Calculated properties

[r²SCAN] tetragonal Al2 Ga1 P3 [I-4m2]: lattice constant a = 3.868 Å, lattice constant c = 16.37 Å, density = 2.937 g/cm³, mean distance to the nearest neighbour = 2.366 Å, shortest distance from Al to its first shell of neighbours = 2.365 Å, longest distance from Al to its first shell of neighbours = 2.368 Å
[r²SCAN] LiTlCl2 [Cmcm]: lattice constant a = 4.037 Å, lattice constant b = 14.35 Å, lattice constant c = 7.101 Å, density = 4.558 g/cm³, mean distance to the nearest neighbour = 2.579 Å, shortest distance from Tl to its first shell of neighbours = 3.250 Å
[BLYP] monoclinic Bi1 Ge1 Rb1 S4 [P21/c] (remark: it relaxed far from the starting structure): lattice constant a = 7.033 Å, lattice constant b = 7.682 Å, lattice constant c = 18.554 Å, cell angle β = 105.13 degrees
[r²SCAN] orthorhombic Fe1 Ga1 In1 Mn1 [Pmmm]: lattice constant a = 3.905 Å, lattice constant b = 3.960 Å, lattice constant c = 4.017 Å, density = 7.895 g/cm³, mean distance to the nearest neighbour = 2.781 Å, shortest distance from In to its first shell of neighbours = 2.781 Å
[r²SCAN] monoclinic Cu2 Hg1 Se1 Si1 Te3 [Cm]: lattice constant a = 8.556 Å, lattice constant b = 8.585 Å, lattice constant c = 7.161 Å
[GGA-PBEsol] hexagonal Nb3 S6 Ti1 [P6322], point defect Mn_Ti, substituted fraction x = 1/4: lattice constant a = 5.720 Å, lattice constant c = 12.28 Å, mean distance from the doped site to its 6 nearest neighbours = 2.436 Å, change in volume per atom = -0.254 %
[HSE06+D3] alpha-N [Pa-3], starting from the Pa-3 structure (remark: doubtful: two programs disagree under rev-vdW-DF2): lattice constant a = 5.545 Å [expt.: a = 5.67 Å (simple cubic, 21 K)]
[r²SCAN] tetragonal Ba1 Pd1 Si1 Zn2 [I4mm]: lattice constant a = 4.403 Å, lattice constant c = 10.64 Å, density = 6.481 g/cm³, mean distance to the nearest neighbour = 2.696 Å, shortest distance from Zn to its first shell of neighbours = 2.559 Å, longest distance from Zn to its first shell of neighbours = 2.666 Å
[r2SCAN+D3(BJ)] WMoS4 [P-6m2], Bi substituting for S (next to 3 Mo), 1 in 16: lattice constant a = 3.178 Å, lattice constant c = 12.79 Å, mean distance from the doped site to its 3 nearest neighbours = 2.863 Å, change in volume per atom = 3.951 %
[GGA-PBEsol] Fe2Pt2Pd5 [C2/m], spins ferromagnetic: lattice constant a = 8.629 Å, lattice constant b = 3.783 Å, lattice constant c = 8.187 Å, density = 13.51 g/cm³, mean distance to the nearest neighbour = 2.667 Å, β of the conventional cell = 108.0 °
[GGA-PBEsol] rhombohedral Co1 Pd5 [R32]: lattice constant a = 4.687 Å, lattice constant c = 13.32 Å
[r²SCAN] tetragonal Cl1 N1 Th1 [P4/nmm], point defect I_Cl, substituted fraction x = 1/16: lattice constant a = 4.093 Å, lattice constant c = 7.124 Å, mean distance from the doped site to its 13 nearest neighbours = 3.417 Å, change in volume per atom = 1.836 %
[r²SCAN] 24R-SiC, point defect Ga_Si (site 3 of 8), with 12.5% gallium: lattice constant a = 3.088 Å, lattice constant c = 61.47 Å, mean distance from the doped site to its 4 nearest neighbours = 2.003 Å, change in volume per atom = 2.343 %
[GGA-PBEsol] CrNbN2 [Cm]: lattice constant a = 5.005 Å, lattice constant b = 2.953 Å, lattice constant c = 5.424 Å, density = 7.505 g/cm³, mean distance to the nearest neighbour = 2.087 Å, β of the conventional cell = 107.3 °
[r²SCAN] zinc-blende InSb [F-43m]: lattice constant a = 6.556 Å, density = 5.578 g/cm³, mean distance to the nearest neighbour = 2.839 Å, shortest distance from Sb to its first shell of neighbours = 2.839 Å, longest distance from Sb to its first shell of neighbours = 2.839 Å [expt.: a = 6.479 Å (298 K), density 5780 kg/m³ (zincblende, 298 K)]
[GGA-PBEsol] orthorhombic Ag1 Mg1 Sn2 Sr1 [F222]: lattice constant a = 6.485 Å, lattice constant b = 6.498 Å, lattice constant c = 12.22 Å, density = 5.896 g/cm³, mean distance to the nearest neighbour = 2.962 Å, mean distance from Ag to its 4 nearest neighbours = 2.827 Å